formula & space group & functional & remark & result \\
\hline
LaPdPb$_2$Si & I4mm, tetragonal & rev-vdW-DF2 & - & cell volume V 254.8 Å³; number of atoms in the cell 10; volume per atom 25.48 Å³ \\
PtHg & P4/mmm & BEEF-vdW & - & conventional cell volume 37.38 Å³; number of formula units Z 1; volume per atom 18.69 Å³ \\
TaBi & P-3m1, trigonal & DFT-PBE & - & cell volume (12 atoms) 350.2 Å³ \\
Mo$_5$Mn$_3$ & P4/mmm, tetragonal & DFT-r2SCAN & doubtful & conventional cell volume (Z = 1) 118.9 Å³ \\
A15 Mo$_3$Si & Pm-3n, cubic & optB86b-vdW & - & cell volume V (Z = 2) 116.7 Å³ \\
Na$_2$CaSiO$_4$ & I-42m, tetragonal & DFT-PBEsol & - & cell volume V (Z = 2) 201.5 Å³ \\
Ba2SrTe3 & P-3m1 & PET-OMat-S (machine-learned potential) & - & volume of the conventional unit cell 253.8 Å³; number of formula units Z 1 \\
MnZn7 & Fm-3m & DFT-r2SCAN & - & cell volume (Z = 4) 445.8 Å³ \\